LiCo2P2 (I4/mmm) by r2SCAN meta-GGA -> cell volume V (10 atoms) 122.5 Å³
tetragonal BiSnLa (P4/nmm) by r2SCAN meta-GGA -> cell volume V 191.6 Å³, number of atoms in the cell 6
trigonal Bi2Mg2Ca (P-3m1) by PBEsol+D3(BJ) -> cell volume V 140.2 Å³, number of formula units Z 1
hexagonal Os3Ru (P-6m2) by r2SCAN meta-GGA -> cell volume V (Z = 1) 55.56 Å³, volume per atom 13.89 Å³